{"formula": "monoclinic Cu₂O₃Ra₂", "sg": "C2/m, #12", "xc": "r2SCAN", "distance between the nearest copper and oxygen atoms [Å]": 1.76, "distance between the nearest radium and oxygen atoms [Å]": 2.63}
{"formula": "monoclinic CoGa₃Zr₃", "sg": "C2/m, #12", "xc": "r2SCAN", "distance between the nearest cobalt and gallium atoms [Å]": 2.35, "minimum Ga–Ga interatomic distance [Å]": 2.51, "distance between the nearest zirconium and cobalt atoms [Å]": 2.76, "distance between the nearest zirconium and gallium atoms [Å]": 2.78}
{"formula": "orthorhombic calcium dioxide", "sg": "Cmcm, #63", "xc": "r2SCAN", "minimum O–O interatomic distance [Å]": 1.50, "distance between the nearest calcium and oxygen atoms [Å]": 2.37}
{"formula": "tetragonal Ni₂TeY₅", "sg": "I4/mcm, #140", "xc": "r2SCAN", "distance between the nearest yttrium and nickel atoms [Å]": 2.86, "distance between the nearest yttrium and tellurium atoms [Å]": 3.29}
{"formula": "orthorhombic Ni₃S₄Tl₂", "sg": "Fmmm, #69", "xc": "r2SCAN", "distance between the nearest nickel and sulfur atoms [Å]": 2.20, "distance between the nearest thallium and sulfur atoms [Å]": 3.37}
{"formula": "monoclinic Ag₂Au₆Mg", "sg": "C2/m, #12", "xc": "r2SCAN", "minimum Au–Au interatomic distance [Å]": 2.70, "distance between the nearest magnesium and silver atoms [Å]": 2.78}
{"formula": "tetragonal Nb₂TaW", "sg": "P4/mmm, #123", "xc": "r2SCAN", "distance between the nearest niobium and tungsten atoms [Å]": 2.80, "distance between the nearest tantalum and niobium atoms [Å]": 2.86}
{"formula": "LiFeW2O8", "sg": "C2/c", "xc": "r2SCAN+U", "distance between the nearest tungsten and oxygen atoms [Å]": 1.78, "distance between the nearest iron and oxygen atoms [Å]": 1.97, "distance between the nearest lithium and oxygen atoms [Å]": 2.09}